{"compound": "V5MnFe4", "space_group": "P4/mmm", "method": "r²SCAN", "remark": "doubtful", "formation energy per atom [eV atom⁻¹]": -0.10}
{"compound": "TiSeO3F2", "space_group": "P21/c", "method": "r2SCAN+rVV10", "energy offset between the first and second valence bands [eV]": 0.00}